Calculated properties

At the r2SCAN+U+rVV10 level, MnAmI$_{6}$ [#12] shows a 3d orbital population per Mn atom (occupied states) of 5.3, a mean energy of the filled manganese 3d states measured from the Fermi level of -3.94 eV, a 6d orbital population per Am atom (occupied states) of 2.2, a 5f orbital population per Am atom (occupied states) of 6.3, a mean energy of the filled americium 5f states measured from the Fermi level of -1.14 eV and a 5p orbital population per I atom (occupied states) of 5.2.

According to DFT-r2SCAN, CaAu$_{10}$Zn$_{2}$ [#69] has an avg. Bader vol. (Ca) of 13.8 Å^3, an avg. Bader vol. (Au) of 20.2 Å^3 and an avg. Bader vol. (Zn) of 11.4 Å^3.

According to r2SCAN+rVV10, an I4/mcm Co$_{2}$B(101)/P2$_{1}$3 RuSi(110) junction has a shortest interatomic distance across the interface of 2.15 Å and an interfacial dipole shift of -0.64 eV.

At the DFT-HSE06 level, the (110) surface of Ag2GeTe3 [Cmc21] (13.2 Å film) shows a surface electron affinity (EA) of 4.29 eV.

At the WC level, RbLaS2 [R-3m, #166] shows a hole effective mass (harmonic mean over directions) of 0.772 m₀.

According to HSE06 + spin-orbit coupling, hole-type charge carriers in ScRhTe [#216] has a peak relaxation-time-normalized power factor at 600 K with S at least 100 μV K⁻¹ in absolute value of 16 ×10¹⁰ W/(m K² s) and a peak relaxation-time-normalized power factor at 900 K with S at least 100 μV K⁻¹ in absolute value of 37 ×10¹⁰ W/(m K² s).

According to DFT-PBEsol, K$_{6}$Au$_{2}$IBr$_{3}$ [#5] has a mean atomic volume of 36.9 Å³ per atom.

At the r2SCAN+U level, CuCoV2O7 [P1] shows a ΔE$_{f}$ of -1.87 eV atom⁻¹.

According to mBEEF, Y$_{3}$PdGa$_{2}$ [#123] has an average DOS within approximately ±0.2 eV of the Fermi level of 0.441 states/eV per atom.

According to DFT-r2SCAN, Ni$_{2}$Pd$_{5}$Al [#55] has a 3d orbital population per Ni atom (occupied states) of 8.7, a mean energy of the filled nickel 3d states measured from the Fermi level of -1.98 eV, a 4d orbital population per Pd atom (occupied states) of 9.4, a mean energy of the filled palladium 4d states measured from the Fermi level of -3.05 eV, a 3p orbital population per Al atom (occupied states) of 2.1 and a mean energy of the filled aluminum 3p states measured from the Fermi level of -4.05 eV.

According to DFT-HSE06, SrCa$_{7}$Mn$_{6}$Al$_{2}$O$_{20}$ [#1] has a calculated band gap of 1.95 eV.

According to DFT-r2SCAN, BaAuSi [#187] has a calculated band gap of 0.00 eV.

At the r2SCAN+rVV10 level, a Pnma Sb$_{2}$S$_{3}$(100)/Pnma SrTa$_{2}$O$_{6}$(001) junction shows a W$_{sep}$ of 0.644 J/m², a shortest interatomic distance across the interface of 2.33 Å and an interfacial dipole shift of 0.0623 eV.

According to r2SCAN+rVV10, C$_{15}$H$_{19}$ClO$_{3}$ [#2] has a modulus of rigidity of 4.1 GPa, an elastic modulus of 10.7 GPa, a Poisson coefficient of 0.31, a calculated density of 1.32 g/cc, a bulk modulus −V(∂P/∂V) of 9.2 GPa and a universal elastic anisotropy index of 1.4.

According to r2SCAN on a learned potential's paths, Ca vacancy (V$_{\mathrm{Ca}}$) diffusion in CaPtGe$_{2}$ [#71] (path: the easiest) has a migration barrier of 2.38 eV.

According to DFT-r2SCAN, a complex of Sr at the Hf position and Sr at the Hf position in HfZrO$_{4}$ [#7] (alloy in an ordered configuration) (remark: the host may rearrange around Sr_Hf–Sr_Hf(0)) has a metastable (0/−) CTL above the VBM of 0.69 eV.